hafnium vanadium silicide (Hf₂VSi₂) [#127] was studied in BLYP, where its conventional cell volume (10 atoms) equals 172.0 Å³.
the Ba-Sr-Ca-Sn compound BaSrCa₂Sn₂ [#99] was studied in r2SCAN+rVV10, where its conventional cell volume equals 222.1 Å³ and its number of formula units Z equals 1.